Computed values

Within DFT-r2SCAN, monoclinic SrPt₃Ga₆ [#11] is found to have a net moment per formula unit of 0.00 μB.